First-principles data

We ran PBEsol on rubidium sodium nickel oxide (RbNa2NiO2) (space group I4/mmm, no. 139) and found that its V/N is 16.7 Å3/atom.